Calculated properties

Within r²SCAN+rVV10, amorphous Si53B30Al17 oxide (remark: a learned potential made the glass) is found to have a density of 2.196 g/cm³, a Young's modulus of 59.919 GPa, a mean coordination of the cations of 3.727, a mean bond length of 1.580 Å and a formation energy of -2.855 eV/atom.

amorphous 75HfO2·21.9La2O3·3.1Al2O3 was studied in r²SCAN+rVV10 (remark: a learned potential made the glass), where its density equals 7.973 g/cm³, its Young's modulus equals 113.990 GPa, its mean coordination of the cations equals 6.493, its mean bond length equals 2.247 Å and its formation energy equals -3.735 eV/atom.

ZnAlAsS in Pca21, orthorhombic was studied in r2SCAN, where its density equals 3.91 g/cm³, its energy above competing phases equals 7 meV/atom and its cohesive energy equals 3.52 eV/atom.

Within BEEF-vdW, Ba3CaPd in Cm, monoclinic is found to have a density of 4.03 g/cm³, an energy above competing phases of 38 meV/atom and a states at Fermi level of 0.81 per eV per atom.

CuAg2Zn3 in P4/mmm, tetragonal was studied in r2SCAN, where its density equals 9.07 g/cm³, its energy above competing phases equals 22 meV/atom, its cohesive energy equals 2.39 eV/atom and its states at Fermi level equals 0.24 per eV per atom.

Within r2SCAN, Sr4Sb2O9 in P21/c is found to have a density of 5.69 g/cm³, an energy above competing phases of 11 meV/atom and a cohesive energy of 5.05 eV/atom.

amorphous 76.5HfO2·17.3Ta2O5·6.2Bi2O3 was studied in r²SCAN+rVV10 (remark: a learned potential made the glass), where its density equals 8.907 g/cm³, its Young's modulus equals 123.603 GPa, its mean coordination of the cations equals 6.214, its mean bond length equals 2.095 Å and its formation energy equals -3.337 eV/atom.

Mg2CdSnS4 in R3m, rhombohedral was studied in r2SCAN, where its density equals 4.215 g/cm³, its mean distance to the nearest neighbour equals 2.686 Å, its lattice constant a equals 3.824 Å, its lattice constant c equals 38.09 Å and its mean distance from the Sn site to its 6 nearest neighbours equals 2.874 Å.

Within HSE06, ordered Zn0.75Hg0.25S0.75Se0.25 in Pm, monoclinic is found to have a density of 5.366 g/cm³, a mean distance to the nearest neighbour of 2.398 Å, a lattice constant a of 6.512 Å, a lattice constant b of 3.938 Å, a lattice constant c of 6.902 Å and a β of the conventional cell of 90.37 °.

TiCo5 in Cmmm, orthorhombic was studied in r2SCAN, where its density equals 8.31 g/cm³, its cohesive energy equals 4.82 eV/atom and its states at Fermi level equals 0.64 per eV per atom.

amorphous 64SiO2·36GeO2 was studied in r²SCAN+rVV10 (remark: a learned potential made the glass), where its density equals 2.772 g/cm³, its Young's modulus equals 62.595 GPa, its mean coordination of the cations equals 4.005, its mean bond length equals 1.667 Å and its formation energy equals -2.515 eV/atom.

W2MoGe6 in C222, orthorhombic was studied in r2SCAN, where its density equals 11.02 g/cm³, its mean distance to the nearest neighbour equals 2.646 Å, its lattice constant a equals 4.804 Å, its lattice constant b equals 8.333 Å, its lattice constant c equals 6.768 Å and its mean distance from the W site to its 10 nearest neighbours equals 2.726 Å.

Within r2SCAN, Mn5Ni8Sn3 in R-3m, rhombohedral is found to have a density of 8.55 g/cm³, an energy above competing phases of 22 meV/atom, a cohesive energy of 4.19 eV/atom and a states at Fermi level of 0.56 per eV per atom.

Cu9Sn6Sb2 in P-3m1 was studied in r²SCAN+rVV10, where its density equals 8.10 g/cm³, its energy above competing phases equals 52 meV/atom, its cohesive energy equals 3.70 eV/atom and its states at Fermi level equals 0.37 per eV per atom.

Experimentally, V2O5 (Pmmn) has a density of 3.36 g/cm³ (293 K) and a cohesive energy of 5.6292 eV per atom (0 K). Within r²SCAN+rVV10, V2O5 in Pnma, orthorhombic is found to have a density of 3.49 g/cm³ and a cohesive energy of 5.91 eV/atom.

Within r2SCAN, Er2Mn3Ru4B6 in R-3m, rhombohedral is found to have a density of 8.74 g/cm³, an energy above competing phases of 37 meV/atom and a states at Fermi level of 0.36 per eV per atom.